Calculated properties

WS2 with 25% MoS2, doped with 10^20.62 cm⁻³ Ta, grown at 800 °C with anion share 1 and 10^−4 bar of hydrogen, annealed at 675 °C by our DFT code (r2SCAN) (remark: hydrogen from H2 or its compound with the anion, whichever gives it the lower chemical potential; in holes, at the solubility limit) → log10 of the doping limit per cubic centimeter 20.34
Ge, doped with 10^17.7 cm⁻³ Tl, grown at 400 °C by VASP (PBEsol with hybrid band edges) (remark: in holes, at the solubility limit) → log10 of the doping limit per cubic centimeter 13.63
Ge, doped with 10^20.05 cm⁻³ Ga, grown at 700 °C by our DFT code (r2SCAN) (remark: in holes, at the solubility limit) → log10 of the doping limit per cubic centimeter 20.82
GaAs grown in a hydrogen ambient (10^−1 bar, 900 °C, anion share 1) with Be at a doping level of 10^19.6 cm⁻³ and given a post-growth anneal at 725 °C by VASP (PBEsol) (remark: in holes, at the solubility limit) → log10 of the doping limit per cubic centimeter 20.65
Cu$_{2}$O grown in a hydrogen ambient (10^−2 bar, 1100 °C, anion share 1) with N at a doping level of 10^18.3 cm⁻³ and given a post-growth anneal at 775 °C by VASP (PBEsol) (remark: hydrogen from H2 or its compound with the anion, whichever gives it the lower chemical potential; in holes, at the solubility limit) → log10 of the doping limit per cubic centimeter 20.81
SnSe grown in a hydrogen ambient (10^−2.5 bar, 325 °C, anion share 1) with Na at a doping level of 10^18.15 cm⁻³ and given a post-growth anneal at 275 °C by HSE (33% exact exchange) defect energies in mass action (remark: in holes, at the solubility limit) → log10 of the doping limit per cubic centimeter 18.90
CuGaSe$_{2}$ with P impurities at 10^19 cm⁻³, obtained under growth conditions of T = 850 °C, anion share 1 and Cu share 1 by VASP (PBEsol with hybrid band edges) (remark: in holes, at the solubility limit) → log10 of the doping limit per cubic centimeter 11.76
WS2, doped with 10^19.4 cm⁻³ Ta, grown at 1100 °C with anion share 0.6 by our DFT code (r2SCAN) (remark: in holes, at the solubility limit) → log10 of the doping limit per cubic centimeter 20.82
GaSb, doped with 10^20.37 cm⁻³ Zn, grown at 700 °C with anion share 1 and 10^−1 bar of hydrogen, annealed at 400 °C by our DFT code (r2SCAN) (remark: in holes, at the solubility limit) → log10 of the doping limit per cubic centimeter 20.80
ZnSe, doped with 10^18 cm⁻³ Li, grown at 1000 °C with anion share 1 by our DFT code (r2SCAN) (remark: in holes, at the solubility limit) → log10 of the doping limit per cubic centimeter 20.19
Si, doped with 10^18.5 cm⁻³ B, grown at 1200 °C by HSE (25% exact exchange in Si, 33% in Ge) defect energies with mass action (remark: in holes, at the solubility limit) → log10 of the doping limit per cubic centimeter 19.68
CuAlO2, doped with 10^17.6 cm⁻³ Mg, grown at 1100 °C with anion share 1 and copper share 0 and 10^−0.5 bar of hydrogen, annealed at 550 °C by VASP (PBEsol) (remark: hydrogen from H2 or its compound with the anion, whichever gives it the lower chemical potential; in holes, at the solubility limit) → log10 of the doping limit per cubic centimeter 20.83
ZnTe with 20% CdTe, doped with 10^18.9 cm⁻³ Li, grown at 950 °C with anion share 1 by VASP (PBEsol with hybrid band edges) (remark: in holes, at the solubility limit) → log10 of the doping limit per cubic centimeter 18.53
GaAs:Zn (N_Zn = 10^17 cm⁻³, T$_{growth}$ = 800 °C, anion share = 0) by our DFT code (r2SCAN) (remark: in holes, at the solubility limit) → log10 of the doping limit per cubic centimeter 19.81
4H-SiC crystal grown in hydrogen (10^−1 bar, 1700 °C, anion share 0.5) with Al incorporated at 10^17 cm⁻³ and then heat-treated at 1200 °C by VASP (PBEsol with hybrid band edges) (remark: hydrogen from H2 or its compound with the anion, whichever gives it the lower chemical potential; in holes, at the solubility limit) → log10 of the doping limit per cubic centimeter 16.88
Ge–45% Si alloy with aluminum doping of 10^16.6 cm⁻³, grown at 600 °C under a hydrogen partial pressure of 10^−1 bar and post-annealed at 300 °C by VASP (PBEsol with hybrid band edges) (remark: in holes, at the solubility limit) → log10 of the doping limit per cubic centimeter 19.19
solid solution of 15 mol% MoSe$_{2}$ in WSe$_{2}$, Nb-doped at a level of 10^20.67 cm⁻³, after growth at 1075 °C with anion share 0.84 by VASP (PBEsol with hybrid band edges) (remark: in holes, at the solubility limit) → log10 of the doping limit per cubic centimeter 20.70
GaAs with 40% GaP, doped with 10^17.9 cm⁻³ Be, grown at 1000 °C with anion share 0.5 by our DFT code (r2SCAN) (remark: in holes, at the solubility limit) → log10 of the doping limit per cubic centimeter 20.55
Si grown at 900 °C and doped with Zn to 10^16.95 cm⁻³ by our DFT code (r2SCAN) (remark: in holes, at the solubility limit) → log10 of the doping limit per cubic centimeter 15.68
GaSb, doped with 10^18.92 cm⁻³ Cd, grown at 400 °C with anion share 0.7 by HSE (33% exact exchange) defect energies in mass action (remark: in holes, at the solubility limit) → log10 of the doping limit per cubic centimeter 19.53
solid solution of 50 mol% WSe$_{2}$ in WS$_{2}$, Nb-doped at a level of 10^19.6 cm⁻³, after growth at 900 °C with anion share 0.7 by VASP (PBEsol with hybrid band edges) (remark: in holes, at the solubility limit) → log10 of the doping limit per cubic centimeter 20.48
WS$_{2}$–MoS$_{2}$ alloy (40% MoS$_{2}$) doped with Nb to 10^20.55 cm⁻³, grown at 800 °C, anion share 0.85 and a hydrogen partial pressure of 10^−2 bar, with a post-growth anneal at 500 °C by VASP (PBEsol with hybrid band edges) (remark: hydrogen from H2 or its compound with the anion, whichever gives it the lower chemical potential; in holes, at the solubility limit) → log10 of the doping limit per cubic centimeter 19.79
GaAs:Sn (N_Sn = 10^17 cm⁻³, T$_{growth}$ = 600 °C, anion share = 0) by our DFT code (r2SCAN) (remark: in holes, at the solubility limit) → log10 of the doping limit per cubic centimeter 17.62
solid solution of 26 mol% GaAs in GaP, Be-doped at a level of 10^17.18 cm⁻³, after growth at 900 °C with anion share 0.15 by our DFT code (r2SCAN) (remark: in holes, at the solubility limit) → log10 of the doping limit per cubic centimeter 19.86